Simulation summary

A neutral O vacancy (4-fold site) in CaSn2O5 (space group Cmcm) (48-atom cell) was studied in HSE, where its mean outward shift of the defect site's first shell of neighbours equals 0.006 Å and its largest shift of a host atom equals 0.038 Å.

Within HSE, Cd(H2PO4)2·2H2O (space group P21/c, monoclinic) is found to have a computed least direct gap of 6.42 eV and a computed band gap with spin-orbit coupling of 6.42 eV.

TaFeCoNi (space group Pmmm) was studied in r²SCAN, where its mean Bader basin volume (Ta) equals 12.7 Å³, its mean Bader basin volume (Fe) equals 11.5 Å³, its mean Bader basin volume (Co) equals 12.2 Å³ and its mean Bader basin volume (Ni) equals 12.2 Å³.

platinum oxide (PtO2) (space group Pa-3, cubic) (biaxially strained by +2.4% in the (111) plane) was studied in MACE-MPA-0 (machine-learned potential), where its volume equals 11 Å³ per atom.

Cl on O's site in Sr2V2O7 (space group C2/m) (site 2c at 0 0 0.5, in the growth that favours it most) was studied in r2SCAN with HSE06 band edges (remark: further charges may be stable), where its formation energy with Fermi level at valence band top (charge +1) equals -0.78 eV and its formation energy with Fermi level at valence band top (charge 0) equals 2.83 eV.

Within r²SCAN, SrCaFe2O5 (space group P212121) is found to have a bulk modulus of 130 GPa.

Within r²SCAN, CaLaPt4Sn2 (space group P-6m2) is found to have a states at the Fermi level per eV per atom of its element (Ca 3d) of 0.30, a states at the Fermi level per eV per atom of its element (La 5d) of 0.53, a states at the Fermi level per eV per atom of its element (La 4f) of 0.082, a states at the Fermi level per eV per atom of its element (Pt 5d) of 0.26, a states at the Fermi level per eV per atom of its element (Sn 5s) of 0.044 and a states at the Fermi level per eV per atom of its element (Sn 5p) of 0.75.

Within r2SCAN+U, SrMo3O6(PO4)2 (space group P21/m, monoclinic) (600 K) is found to have a lattice thermal conductivity within one 100 nm grain (a) of 0.80 W/(m K) and a lattice thermal conductivity within one 100 nm grain (c) of 1.2 W/(m K).